First-principles data

crystal & symmetry & theory & result \\
\hline
orthorhombic CeIrGe & Pnma & r2SCAN meta-GGA & cell volume (Z = 4) 236.3 Å³ \\
orthorhombic Mg2ZnO3 & Immm & OFR2 & volume of the unit cell 112.8 Å³; number of atoms in the cell 12 \\
SbSe & P-3m1 & r2SCAN+D4 & cell volume V (Z = 6) 339.1 Å³; volume per atom 28.26 Å³ \\
hexagonal HfSi2 & P6_422 & optB88-vdW & unit cell volume (Z = 3) 148.1 Å³; volume per atom 16.45 Å³ \\
Sr2FeTaO6 & P4/mmm & r2SCAN meta-GGA & unit-cell volume (Z = 1) 127.1 Å³; volume per atom 12.71 Å³ \\
orthorhombic Sc5GaN6 & Pmmm & r2SCAN meta-GGA & cell volume V (12 atoms) 134.0 Å³ \\
tetragonal SiC & P4_2/mnm & DFT-LDA & unit cell volume (8 atoms) 84.98 Å³ \\
rhombohedral Co2OS & R3m & DFT (PBE) & volume of the conventional unit cell (hexagonal axes, 12 atoms) 134.1 Å³ \\
CoZn2Al6 & I4/mmm & r2SCAN meta-GGA & unit-cell volume 294.3 Å³; number of formula units Z 2; volume per atom 16.35 Å³ \\
Ca7Pd2Ag2 & Imm2 & r2SCAN meta-GGA & unit cell volume (22 atoms) 630.1 Å³ \\
LiTcCl6 & C2/m & r2SCAN+rVV10 & cell volume (16 atoms) 350.4 Å³ \\
chalcopyrite LiInTe2 & - & AM05 & unit cell volume 536.8 Å³; number of atoms in the cell 16; volume per atom 33.55 Å³ \\
cubic GaAl3N4 & P-43m & DFT (PBEsol) & volume of the conventional unit cell 85.57 Å³; number of formula units Z 1; volume per atom 10.70 Å³ \\
La2CdZnAs2O2 & P-4m2 & BEEF-vdW & unit cell volume 164.7 Å³; number of formula units Z 1 \\
orthorhombic Li4HfF8 & Pnma & r2SCAN meta-GGA & unit-cell volume (Z = 4) 509.1 Å³ \\
tetragonal Li5Rh2 & P4/mbm & r2SCAN+rVV10 & unit-cell volume (Z = 2) 206.5 Å³ \\